Computed values

With DFT-PBEsol, we obtain for Pt₅AuIn₂ (space group I4/mmm, no. 139) a unit cell volume (Z = 2) of 258.9 Å³.
Calculations on Ta₃WSe₆ (space group R3, no. 146) with PET-OMAD-S (machine-learned potential) yield a unit cell volume (hexagonal axes) of 585.0 Å³ and a number of formula units Z of 3.
Calculations on Sc3SnO (space group Pm-3m) with SevenNet-l3i5 (machine-learned potential) yield a unit cell volume of 85.74 Å³ and a number of atoms in the cell of 5.
Calculations on Cs2LiBiBr6 (space group Fm-3m) with r2SCAN+rVV10 yield a unit cell volume of 1356 Å³ and a number of formula units Z of 4.
With DFT-r2SCAN, we obtain for MgBeO₂ (space group Cmc2₁, no. 36) a unit cell volume (Z = 8) of 269.8 Å³.
Calculations on FeSnF₆ (space group P1̄, no. 2) with r2SCAN+U yield a unit cell volume (8 atoms) of 109.9 Å³.
Calculations on Pd₂PtTe₄ (space group C2/m, no. 12) with DFT-r2SCAN yield a unit cell volume of 330.3 Å³ and a number of atoms in the cell of 14.
Calculations on Rh₂Si (space group Pnma, no. 62) with OFR2 yield a unit cell volume (12 atoms) of 156.4 Å³ and a volume per atom of 13.03 Å³.
Calculations on Bi₃PtGe₂O₁₁ (space group Pc, no. 7) with DFT-r2SCAN yield a unit cell volume (68 atoms) of 794.9 Å³.
With MACE-MPA-0 (machine-learned potential), we obtain for alpha-CdSO₄ a unit cell volume of 154.1 Å³ and a number of formula units Z of 2.
Calculations on ZrCuAl (space group P-62m) with PET-OMat-S (machine-learned potential) yield a unit cell volume (Z = 3) of 150.1 Å³ and a volume per atom of 16.68 Å³.
Calculations on ZrWTi₂Si₄ (space group Pm, no. 6) with optPBE-vdW yield a unit cell volume (8 atoms) of 124.7 Å³.
With DFT-r2SCAN, we obtain for Sc2SbTe (space group R-3m) a unit cell volume (hexagonal axes) of 306.6 Å³ and a number of formula units Z of 3.
With r2SCAN+rVV10, we obtain for ScInSnBr₆ (space group P312, no. 149) a unit cell volume (9 atoms) of 309.4 Å³.
Calculations on CdRhNiHg (space group F4̄3m, no. 216) with rMS-RPBEl yield a unit cell volume of 253.9 Å³, a number of atoms in the cell of 16 and a volume per atom of 15.87 Å³.
Calculations on NaZn₂AlSe₃S (space group Cm, no. 8) with DFT-PBEsol yield a unit cell volume of 372.6 Å³ and a number of atoms in the cell of 16.